Calculated properties

crystal & space group & method & modulus of rigidity (G) [GPa] & Young's modulus E [GPa] & Poisson's ratio σ & density [g/cm3] & hydrostatic bulk modulus [GPa] & universal anisotropy index A^U \\
\hline
PtCuAg$_2$ & R3m & r2SCAN & 49.0 & 133 & 0.35 & 12.9 & 150 & 1.2 \\